First-principles data

PBEsol gives LiPt4PBi2 (space group P4/mmm) a cell volume V (8 atoms) of 189.8 Å³.

r2SCAN gives germanium(IV) oxide (GeO2) (space group No. 205) a cell volume V of 103.4 Å³ and a number of formula units Z of 4.

MS1 predicts that ScMo2Al4 (space group No. 139) has a cell volume V of 232.4 Å³ and a number of formula units Z of 2.

r2SCAN predicts that Hf10PbSi (space group No. 12) has a cell volume V (Z = 2) of 513.7 Å³ and a volume per atom of 21.41 Å³.

SevenNet-l3i5 (machine-learned potential) gives BiRuFe2O6 (space group R3) a cell volume V (hexagonal axes, 30 atoms) of 368.6 Å³ and a volume per atom of 12.29 Å³.

r²SCAN+rVV10 gives SrLaCo (space group No. 63) a cell volume V (Z = 4) of 391.8 Å³ and a volume per atom of 32.65 Å³.

r2SCAN predicts that Rh6Sn5B2 (space group P-62m) has a cell volume V of 210.7 Å³ and a number of atoms in the cell of 13.

LDA predicts that Ca3CoC4 (space group No. 12) has a cell volume V (Z = 2) of 230.9 Å³.

PET-MAD-S 1.6 (machine-learned potential) predicts that Mg4HfAg (space group No. 123) has a cell volume V (6 atoms) of 123.4 Å³.

LDA predicts that Nb3Se2 (space group No. 139) has a cell volume V of 185.3 Å³, a number of formula units Z of 2 and a volume per atom of 18.53 Å³.

PET-OMAD-S (machine-learned potential) predicts that AgAl (space group P4/nmm) has a cell volume V of 65.12 Å³, a number of atoms in the cell of 4 and a volume per atom of 16.28 Å³.

r²SCAN+rVV10 predicts that AcS (space group No. 225) has a cell volume V (Z = 4) of 224.2 Å³ and a volume per atom of 28.03 Å³.

PBEsol+D3 predicts that Ba3PbF8 (space group No. 221) has a cell volume V of 219.6 Å³ and a number of formula units Z of 1.

r2SCAN gives Ba6AgZn2 (space group No. 71) a cell volume V of 1579 Å³, a number of formula units Z of 4 and a volume per atom of 43.86 Å³.

mBEEF gives Mg2ZrPd (space group No. 123) a cell volume V of 75.01 Å³, a number of formula units Z of 1 and a volume per atom of 18.75 Å³.

r2SCAN gives MgAl2GeN4 (space group I-42m) a cell volume V of 176.6 Å³ and a number of formula units Z of 2.